DFT results

DFT-r2SCAN run on SrNi₂Rh intermetallic [R3̄m] finished: electric field gradient Vzz at Sr = -9.34 ×10²¹ V/m², quadrupole asymmetry parameter for strontium = 0.00, magnitude of e²qQ/h at the Sr site = 68.9 MHz, highest NQR transition frequency for Sr = 11.5 MHz, electric field gradient Vzz at Ni = -1.02 ×10²¹ V/m², quadrupole asymmetry parameter for nickel = 0.00
DFT-r2SCAN run on EuMg3SiN4 [I41/a] finished: electric field gradient Vzz at Eu = 17.2 ×10²¹ V/m², quadrupole asymmetry parameter for europium = 0.82, magnitude of e²qQ/h at the Eu site = 376 MHz, highest NQR transition frequency for Eu = 102 MHz, electric field gradient Vzz at Si = 1.26 ×10²¹ V/m², quadrupole asymmetry parameter for silicon = 0.88
DFT-r2SCAN run on Ba₃AgBi₂O₉ (barium silver bismuth oxide) [P3̄m1] finished: electric field gradient Vzz at Ag = -1.36 ×10²¹ V/m², quadrupole asymmetry parameter for silver = 0.00, electric field gradient Vzz at Bi = 1.45 ×10²¹ V/m², quadrupole asymmetry parameter for bismuth = 0.00, magnitude of e²qQ/h at the Bi site = 14.8 MHz, highest NQR transition frequency for Bi = 2.47 MHz
r2SCAN+U run on Rb₂Cu₃FeF₁₂ (rubidium copper iron fluoride) [P1] finished: electric field gradient Vzz at Fe = 3.69 ×10²¹ V/m², quadrupole asymmetry parameter for iron = 0.74